pyrite-type zinc disulfide, hole-type charge carriers / HSE06 + SOC / Seebeck coefficient at 300 K (doping 1e+18 per cm³): 551 μV/K / Seebeck coefficient at 300 K (doping 1e+19 per cm³): 354 μV/K / Seebeck coefficient at 300 K (doping 1e+20 per cm³): 168 μV/K / Seebeck coefficient at 300 K (doping 1e+21 per cm³): 45 μV/K
molybdenum(VI) oxide (MoO3) (P4/nmm), hole-type charge carriers / HSE06 + SOC / Seebeck coefficient at 300 K (doping 1e+18 per cm³): 650 μV/K / Seebeck coefficient at 300 K (doping 1e+19 per cm³): 452 μV/K / Seebeck coefficient at 300 K (doping 1e+20 per cm³): 253 μV/K / Seebeck coefficient at 300 K (doping 1e+21 per cm³): 70 μV/K
thallium gallium diselenide (TlGaSe2) (I4/mcm), hole-type charge carriers / r²SCAN + SOC (remark: The undoped crystal's own electrons and holes change the coefficient by 10 μV/K or more up to 10¹⁸ per cm³ at 600 K and up to 10¹⁹ at 900 K, and the second set's often at heavier doping and lower temperature too. Those values hang on the gap, and on giving electrons and holes the same relaxation time. r2SCAN usually makes a gap too narrow. HSE06 gives these bands a gap of 0.73 eV) / Seebeck coefficient at 300 K (doping 1e+18 per cm³): 492 μV/K / Seebeck coefficient at 300 K (doping 1e+19 per cm³): 295 μV/K / Seebeck coefficient at 300 K (doping 1e+20 per cm³): 113 μV/K / Seebeck coefficient at 300 K (doping 1e+21 per cm³): 23 μV/K
BaGe2As2 (P42mc), holes / HSE06 + SOC / Seebeck coefficient at 300 K (doping 1e+18 per cm³): 325 μV/K / Seebeck coefficient at 300 K (doping 1e+19 per cm³): 146 μV/K / Seebeck coefficient at 300 K (doping 1e+20 per cm³): 43 μV/K
HoPO4 (I41/amd), electrons / r²SCAN + SOC / Seebeck coefficient at 300 K (doping 1e+18 per cm³): -672 μV/K / Seebeck coefficient at 300 K (doping 1e+19 per cm³): -474 μV/K / Seebeck coefficient at 300 K (doping 1e+20 per cm³): -280 μV/K / Seebeck coefficient at 300 K (doping 1e+21 per cm³): -109 μV/K
Ca3Ga3TaSi2O14 (P321), holes / HSE06 + SOC (remark: The holes are so heavy that they may hop rather than move in bands, which the calculation assumes) / Seebeck coefficient at 300 K (doping 1e+18 per cm³): 804 μV/K / Seebeck coefficient at 300 K (doping 1e+19 per cm³): 606 μV/K / Seebeck coefficient at 300 K (doping 1e+20 per cm³): 408 μV/K / Seebeck coefficient at 300 K (doping 1e+21 per cm³): 213 μV/K
Na5H7Se4O18 (P-1), hole-type charge carriers / HSE06 + SOC (remark: The holes are so heavy that they may hop rather than move in bands, which the calculation assumes) / Seebeck coefficient at 300 K (doping 1e+18 per cm³): 780 μV/K / Seebeck coefficient at 300 K (doping 1e+19 per cm³): 581 μV/K / Seebeck coefficient at 300 K (doping 1e+20 per cm³): 383 μV/K / Seebeck coefficient at 300 K (doping 1e+21 per cm³): 181 μV/K
calcium hexafluorotitanate (CaTiF6) (Fm-3m), hole-type charge carriers / r²SCAN + SOC (remark: The holes are so heavy that they may hop rather than move in bands, which the calculation assumes) / Seebeck coefficient at 300 K (doping 1e+18 per cm³): 839 μV/K / Seebeck coefficient at 300 K (doping 1e+19 per cm³): 641 μV/K / Seebeck coefficient at 300 K (doping 1e+20 per cm³): 442 μV/K / Seebeck coefficient at 300 K (doping 1e+21 per cm³): 243 μV/K